DFT results

MgBe4S5 (I-4) by r2SCAN meta-GGA => static dielectric constant 7.3